Calculated properties

* amorphous Al2O3, interstitial B: HSE06 (remark: this method missed its lab check; a learned potential made the glass) σ[ε_vert(+2→+3) − E_VBM] over sites 0.89 eV, σ[ε_vert(+1→+2) − E_VBM] over sites 0.55 eV